DFT results

MgTeSe4 (P2/c, No. 13) by DFT (PBEsol) => cell volume V 313.7 Å³, number of formula units Z 2
indium(III) telluride (Cm, No. 8) by SevenNet-0+D3(BJ) (machine-learned potential) => cell volume V 349.4 Å³, number of formula units Z 2, volume per atom 34.94 Å³